At the r2SCAN level, the (10-1) surface of InGa3N4 (space group Cm) shows a surface semilocal IP of 5.62 eV and an E_vac − E_CBM (semilocal DFT) of 4.23 eV.

At the r2SCAN+U level, a (100)-oriented BFe2O6Rh surface (space group P2_12_12_1) shows a surface semilocal IP of 6.46 eV and an E_vac − E_CBM (semilocal DFT) of 4.81 eV.

At the r2SCAN+rVV10 level, a (010)-oriented ClIn surface (space group Cmcm) shows a surface semilocal IP of 4.26 eV and an E_vac − E_CBM (semilocal DFT) of 3.14 eV.

According to r2SCAN+rVV10, a (110)-oriented Ba3Li2Lu2NaO9Y surface (space group C222_1) (remark: about 1.3 eV less on a face of like energy) has a surface semilocal IP of 3.24 eV and an E_vac − E_CBM (semilocal DFT) of -0.07 eV.

At the r2SCAN level, a (010)-oriented γ-O7Si2Y2 surface (space group P2_1/c) shows a surface semilocal IP of 7.24 eV and an E_vac − E_CBM (semilocal DFT) of 1.61 eV.

At the r2SCAN+rVV10 level, the (100) surface of TlNb3O8 (space group C2/m) (against: water) shows a surface semilocal IP of 6.11 eV and an E_vac − E_CBM (semilocal DFT) of 3.52 eV.